Computed values

## BeZnO2 (P3m1), (11-20) surface, 7.4 Å film
optB86b-vdW results
E_vac − E_VBM: 6.21 eV

## scandium aluminate (R3c), (11-20) face, slab thickness = 5.0 Å
DFT-LDA results
E_vac − E_VBM: 6.85 eV

## indium monoselenide, 2D sheet, bilayer, 180° twist, Se on top of In
PBE+D4 results
E_vac − E_VBM: 5.66 eV

## GeBiSbTe4, 2D sheet
GGA-PBEsol results
remark: doubtful
E_vac − E_VBM: 5.15 eV

## gallium germanium telluride, 2D sheet
r²SCAN results
E_vac − E_VBM: 5.18 eV

## HfO2 (P42/nmc), (100) surface, 12.6 Å film
HSE06@PBE results
E_vac − E_VBM: 6.71 eV

## cubic boron phosphide, (1 1 0) face, slab thickness = 20.9 Å
GGA-PBE results
E_vac − E_VBM: 5.49 eV

## In2NAs (P3m1), (11-20) face, slab thickness = 7.7 Å
GGA-PBEsol results
E_vac − E_VBM: 4.95 eV